Computed values

- Rb3ZnBr5 in Pnma: r²SCAN+rVV10 Rb a-axis RMS displacement at 298 K 0.188 Å, rms vibrational amplitude of Rb in the b direction at 298 K 0.162 Å, root-mean-square displacement of rubidium along the c axis at 298 K 0.184 Å, Zn a-axis RMS displacement at 298 K 0.152 Å, rms vibrational amplitude of Zn in the b direction at 298 K 0.141 Å, root-mean-square displacement of zinc along the c axis at 298 K 0.156 Å
- Mn2SiF8 in C2/m, No. 12: r²SCAN+SOC MAE per unit volume 0.023 MJ/m³, magnetocrystalline anisotropy energy 0.0087 meV per magnetic atom
- Cu5TiSc4 in P4/mmm, No. 123: r²SCAN mean atoms-in-molecules (AIM) basin volume for Sc 11.5 Å³, mean atoms-in-molecules (AIM) basin volume for Ti 11.8 Å³, mean atoms-in-molecules (AIM) basin volume for Cu 21.2 Å³
- Al2Ta2Ti5 in C2/m, No. 12: r²SCAN K0 130 GPa
- RbO(001)/Ge(110) interface: r²SCAN+rVV10 ideal work of separation (W_sep) 0.565 J m⁻², shortest interatomic distance across the interface 3.72 Å, interface dipole -3.52 eV
- Rh2CoRb2S4 in Fmmm, No. 69: r²SCAN effective valence band density of states (300 K) 4.3e+19 cm⁻³, energy separation to the next valence band of the same spin 0.14 eV, absolute energy difference between the majority- and minority-spin VBMs 0.27 eV
- InNaFr2Br6 in Fm-3m, No. 225: r²SCAN+SOC r2SCAN-calculated gap including spin-orbit effects 2.37 eV
- ZnIr2Zr3 in P4/mmm, No. 123: r²SCAN number of electrons in occupied 4d states per Zr atom 3.1, centre of gravity of the occupied Zr 4d states with respect to the Fermi energy -2.93 eV, number of electrons in occupied 5d states per Ir atom 8.0, centre of gravity of the occupied Ir 5d states with respect to the Fermi energy -3.47 eV, number of electrons in occupied 3d states per Zn atom 9.9, centre of gravity of the occupied Zn 3d states with respect to the Fermi energy -7.54 eV
- V9O22 in P21/m, No. 11: r²SCAN+U C44 36.6 GPa, C55 22.6 GPa, C66 49.1 GPa, C15 4.0 GPa, C25 8.0 GPa, C35 0.2 GPa
- SnCr4S8(110) surface in F-43m, No. 216, 10.6 Å film: r²SCAN total magnetic moment per atom 0.8 μB per atom
- CrCsGeTe3 in P21/m, No. 11: r²SCAN+rVV10 shifted to the HSE06 gap calculated absorption onset relative to the band gap 0.13 eV, direct absorption onset at α = 10 μm⁻¹ 1.53 eV, direct optical absorption coefficient α at λ = 589 nm 21 per μm, ideal PCE at 0.5 μm absorber thickness (direct transitions only) 26.7 %
- Bi7Y8Te9 in P-4m2, No. 115, interstitial H atom: r²SCAN+rVV10 binding energy of a single interstitial H atom -0.83 eV, volume occupied by a single inserted H atom 5.3 Å³, ΔM_tot of the cell on adding one H atom 0.00 μB
- SrGa3Ge in I4mm: r²SCAN R(450 nm) 62 %, R(550 nm) 59 %, R(633 nm) 60 %, R(650 nm) 59 %
- Sn2PdFeTa2 in I-42d, No. 122: r²SCAN electron Fröhlich parameter αe 0.336, electron polaron stabilization energy 11 meV, electron polaron effective mass 0.99 m₀, average ħω_LO 33 meV
- BiCu3O8Se2Cl in Pmmn, No. 59: r²SCAN+rVV10 net magnetic moment of the monolayer 3 μB per formula unit, geometric thickness of one layer (without vdW radii) 6.04 Å, d_interlayer (bulk) 7.19 Å, shortest interlayer contact 2.74 Å
- FeMnLi3O6 in C2, No. 5: r²SCAN+U mean atoms-in-molecules (AIM) basin volume for Li 2.9 Å³, mean atoms-in-molecules (AIM) basin volume for Mn 6.5 Å³, mean atoms-in-molecules (AIM) basin volume for Fe 6.2 Å³, mean atoms-in-molecules (AIM) basin volume for O 12.9 Å³
- Be2F3I in Cm: r²SCAN+D3(BJ) (remark: without LO-TO splitting) maximum zone-center phonon frequency (no LO-TO splitting) 1037 cm-1
- PbSbO2At in Cmcm, No. 63: r²SCAN shifted to the HSE06 gap refractive index in the long-wavelength limit 2.59, clamped-ion dielectric permittivity ε(∞) 6.72, 589 nm refractive index 2.81, long-wavelength refractive-index anisotropy 0.163, double refraction for 589 nm light 0.217, direct absorption onset at α = 1 μm⁻¹ 2.71 eV
- Cu2Pt4Co in Cmmm, No. 65: r²SCAN plasma energy ħω_p 5.05 eV, rms band velocity at the Fermi level 4.40 ×10⁵ m/s, figure of merit ρ0λ 10.0 ×10⁻¹⁶ Ω m², minimum plasma frequency 3.75 eV, largest principal value of ωp 6.71 eV, ρλ product along the best axis 5.91 ×10⁻¹⁶ Ω m²
- SrYCuSeS2 in Cmcm: r²SCAN (remark: elastically unstable) mass density 4.58 g/cm^3
- B2 PtHf: r²SCAN bare conduction-electron plasma energy Ep 6.95 eV, lowest plasmon energy 2.81 eV, width of the transparent region above the plasmon frequency 0.00 eV, LSPR quality factor −ε′/ε″ (λ = 633 nm) 1.2, solar-weighted absorptance of an optically thick sample 31 %, visible transmittance T_vis at a film thickness of 10 nm 46 %
- hexagonal MgB2, conduction-band electrons: HSE06+SOC thermopower at 300 K for a doping level of 1e+18 cm⁻³ 3 uV/K, thermopower at 300 K for a doping level of 1e+19 cm⁻³ 3 uV/K, thermopower at 300 K for a doping level of 1e+20 cm⁻³ 3 uV/K, thermopower at 300 K for a doping level of 1e+21 cm⁻³ 3 uV/K
- La4GeAs2Se in P2/m, No. 10: r²SCAN+rVV10 Ge-site Vzz 1.73 ×10²¹ V/m², germanium electric field gradient (EFG) asymmetry parameter 0.87, Ge NQCC (absolute value) 8.20 MHz, max. NQR freq. (Ge) 1.28 MHz, Se-site Vzz -2.09 ×10²¹ V/m², selenium electric field gradient (EFG) asymmetry parameter 0.30
- GaGe in Imm2, No. 44: r²SCAN mean atomic volume 21 Å3/atom